| formula | symmetry | method | incompressibility [GPa] |
|---|---|---|---|
| Ca2NiIrO6 | P21/c | r2SCAN | 157 |
| BaSiCl6 | Fm-3m | PET-MAD-S 1.6 (machine-learned potential) | 25 |
| Sr2MgIrO6 | I4/m | r2SCAN | 142 |
| Sr2PdGe2 | C2/m | r2SCAN | 50 |
| Zr4AgZn3 | P4/mmm | r2SCAN | 113 |
| Ti3TaC4 | Pm-3m | r2SCAN | 286 |
| Ti3V2Ge3 | P63/mcm | r2SCAN | 145 |
| NiAu4Cu | P4/mmm | SevenNet-l3i5 (machine-learned potential) | 113 |
| Co2P2O7·2H2O | P21/c | r²SCAN+U | 73 |
| Pt2PbGa2 | P63/mmc | MACE-MPA-0 (machine-learned potential) | 87 |
| Ti2VC3 | Immm | r2SCAN | 282 |
| ytterbium dibromide (YbBr2) | Pbcn | r²SCAN+rVV10 | 30 |